Computed values

r2SCAN+rVV10 gives monoclinic NdCe2Rb3Se6 (C2/m) (remark: 4f levels left out) an E above hull of 0.0 meV/atom, a calculated density of 4.89 g/cm^3 and a total magnetization excluding the 4f moments of neodymium of 0.00 μB per formula unit.
r2SCAN+U+rVV10 predicts that TlCuVCl5 (C2/c) has an E above hull of 31 meV/atom, a calculated density of 4.33 g/cm^3 and a heat of formation with spin-orbit effects included of -1.152 eV per atom.
r2SCAN+rVV10 predicts that rhombohedral Pb2TlRbI6 (R3) has an E above hull of 52 meV/atom, a cohesive energy of 2.70 eV per atom, a calculated density of 5.28 g/cm^3 and a heat of formation with spin-orbit effects included of -0.820 eV per atom.
r2SCAN meta-GGA predicts that monoclinic VGa2KO6 (C2/c) has an E above hull of 59 meV/atom, a cohesive energy of 5.08 eV per atom and a calculated density of 3.74 g/cm^3.
r2SCAN+U gives Cu2ZrF8 (I222) an E above hull of 37 meV/atom and a calculated density of 4.53 g/cm^3.
r2SCAN+rVV10 gives tetragonal Sc2Rb2As2O (I4/mmm) an E above hull of 8 meV/atom, a cohesive energy of 4.44 eV per atom and a calculated density of 4.21 g/cm^3.
r2SCAN+rVV10 predicts that tetragonal Ca2Cs3I2Cl5 (I4/mmm) has an E above hull of 0.0 meV/atom, a cohesive energy of 3.79 eV per atom, a calculated density of 3.51 g/cm^3 and a heat of formation with spin-orbit effects included of -2.434 eV per atom.
r2SCAN+rVV10 gives triclinic Er2Te5O13 (P-1) (remark: 4f levels left out) an E above hull of 5 meV/atom, a calculated density of 6.63 g/cm^3 and a heat of formation with spin-orbit effects included of -1.921 eV per atom.
r2SCAN meta-GGA predicts that Ba2SnOF6 (Cc) has an E above hull of 4 meV/atom, a cohesive energy of 5.05 eV per atom, a calculated density of 5.43 g/cm^3 and a heat of formation with spin-orbit effects included of -3.505 eV per atom.
r2SCAN+rVV10 predicts that tetragonal cadmium selenide (I4/m) has an E above hull of 133 meV/atom, a cohesive energy of 2.61 eV per atom and a calculated density of 4.71 g/cm^3. In the lab, CdSe (P63mc) shows a cohesive energy of 2.46 eV per atom (Born-Haber cycle). In the lab, CdSe (cadmoselite, wurtzite type, P63mc) shows a density of 5.66 g/cm³ (X-ray density).
r2SCAN+U+rVV10 predicts that WSe6ICl6 (P-1) has an E above hull of 0.0 meV/atom and a calculated density of 4.26 g/cm^3.
r2SCAN+rVV10 predicts that K2AuBi (Cmcm) has an E above hull of 0.0 meV/atom, a cohesive energy of 2.54 eV per atom, a calculated density of 5.87 g/cm^3 and a heat of formation with spin-orbit effects included of -0.466 eV per atom.
r2SCAN meta-GGA predicts that orthorhombic lithium ditellurite has an E above hull of 0.0 meV/atom, a cohesive energy of 3.97 eV per atom, a calculated density of 4.47 g/cm^3 and a heat of formation with spin-orbit effects included of -1.527 eV per atom.
r2SCAN+rVV10 predicts that hexagonal Tl3POS3 (P6_3) has an E above hull of 38 meV/atom, a cohesive energy of 3.61 eV per atom, a calculated density of 5.95 g/cm^3 and a heat of formation with spin-orbit effects included of -0.717 eV per atom.
r2SCAN+rVV10 gives orthorhombic CoYCsS3 (Cmcm) an E above hull of 0.0 meV/atom, a cohesive energy of 4.84 eV per atom and a calculated density of 3.96 g/cm^3.
r2SCAN meta-GGA gives monoclinic Hf3NaCs4H2F19 (P2_1/m) an E above hull of 0.0 meV/atom, a cohesive energy of 5.00 eV per atom, a calculated density of 4.92 g/cm^3 and a heat of formation with spin-orbit effects included of -3.475 eV per atom.